First-principles data

Calculations on Ca2GaGe (Amm2) with r2SCAN yield a per-atom electron population of the occupied Ge(4p) states of 3.7 and an occupied Ge 4p band center relative to the Fermi level of -1.92 eV.

Calculations on K2CaMgH6 (Fm-3m) with r2SCAN yield an E_form of -0.42 eV/atom.

Calculations on Li3Tb2YS6 (C2/m) with r2SCAN yield an electron effective mass me* along the a direction of 0.45 m_0, an electron effective mass along b of 0.45 m_0 and an out-of-plane (⊥ ab) electron effective mass m* of 0.55 m_0.

Calculations on Ba2Au4In3Ga (P-4m2) with r2SCAN yield an ε2^inter(0.5 eV) of 78, an ε2^inter(0.75 eV) of 39, an ε2^inter(1 eV) of 33, an ε2^inter(1.25 eV) of 26, an ε2^inter(1.5 eV) of 27 and an ε2^inter(2 eV) of 16.

Calculations on Cu2RuGa (P4/mmm) with r2SCAN (remark: metallic, and in good metals electrons carry most of the heat) yield a ratio of bulk modulus to shear modulus of 2.69, a longitudinal sound velocity of 5.29 km/s, a transverse speed of sound of 2.63 km/s, an average elastic wave velocity vm of 2.96 km/s, a characteristic Debye temperature Θ of 377 K and a glass limit of κ_lat of 1.1 W/m·K.

Calculations on La4Cu4O4SeS3 (P4mm) with r2SCAN yield an energy separation ΔE to the next valence band of 0.00 eV.

With r²SCAN+D3(BJ), we obtain for 2H-NbS2 (+6.75% shear deformation between [1-100] and [0001]) a DOS near EF (about ±0.2 eV) of 0.891 states/eV per atom, an E(ε) − E(0) of 3.897 meV/atom and a stress in shear of 0.751 GPa.

With r²SCAN+rVV10, we obtain for C12H8FeMoN2O4 (P21/m) a C46 of 2.6 GPa.

Calculations on In0.0625Al0.1875Ga0.75As/GaAs on GaAs(110) with HSE06 + spin-orbit coupling yield a conduction band offset Ec(GaAs) − Ec(In0.0625Al0.1875Ga0.75As) of -0.092 eV, a valence band offset Ev(In0.0625Al0.1875Ga0.75As) − Ev(GaAs) of -0.073 eV, a calculated band gap of In0.0625Al0.1875Ga0.75As of 1.469 eV and a calculated band gap of GaAs of 1.304 eV.

With r²SCAN + spin-orbit coupling, we obtain for conduction electrons in Zr2O(AsO4)2 (C2/m) a Seebeck coefficient S at T = 600 K and doping concentration 1e+18 cm⁻³ of -822 uV/K, a Seebeck coefficient S at T = 600 K and doping concentration 1e+19 cm⁻³ of -624 uV/K, a Seebeck coefficient S at T = 600 K and doping concentration 1e+20 cm⁻³ of -425 uV/K and a Seebeck coefficient S at T = 600 K and doping concentration 1e+21 cm⁻³ of -228 uV/K.

Calculations on LaSnBi (Cmcm) with PBEsol yield an E_form of -0.78 eV/atom.

With r²SCAN+rVV10, we obtain for AlGaN2(100) [wurtzite (11-20)]/TiP2S6(100) an interface separation energy of 0.64 J m-2, a d_min (film–substrate) of 1.67 Å and a potential step due to the interface dipole of -0.51 eV.